PET-OMAD-S (machine-learned potential) run on InScN2 [R3m] finished: conventional cell volume (hexagonal axes) = 177.8 Å³, number of atoms in the cell = 12
PBEsol run on LiNbO3-type magnesium metasilicate finished: unit cell volume (hexagonal axes) = 252.7 Å³, number of atoms in the cell = 30, volume per atom = 8.423 Å³
optB88-vdW run on BaPdZn2 [R-3m] finished: volume of the unit cell (hexagonal axes, Z = 3) = 290.4 Å³, volume per atom = 24.20 Å³
PET-OMAD-S (machine-learned potential) run on Al3Ga3N4As2 [Amm2, No. 38] finished: volume of the unit cell = 354.9 Å³, number of formula units Z = 2
r²SCAN+D4 run on Ge2As2Te5 [P-3m1] finished: unit-cell volume = 246.9 Å³, number of atoms in the cell = 9
PBE+U run on Sr2GdBiO6 [P21/c, No. 14] finished: unit cell volume = 313.2 Å³, number of atoms in the cell = 20
PBEsol run on orthorhombic cadmium diphosphide finished: volume of the unit cell = 273.4 Å³, number of formula units Z = 4
r2SCAN run on NaNiP2 [C2/c, No. 15] finished: unit cell volume (32 atoms) = 503.4 Å³
HSE06 run on Mg3HgSe4 [Cm, No. 8] finished: volume of the conventional unit cell (16 atoms) = 434.3 Å³
HSE06 run on Ga2B5As2Sb5 [R3m, No. 160] finished: conventional cell volume (hexagonal axes) = 813.6 Å³, number of formula units Z = 3
RPBE run on AgBiP2S6 [P-1, No. 2] (remark: it relaxed far from the starting structure) finished: conventional cell volume = 644.8 Å³, number of formula units Z = 2
r2SCAN run on LaNbSn2 [C2/m, No. 12] finished: conventional cell volume = 2545 Å³, number of formula units Z = 24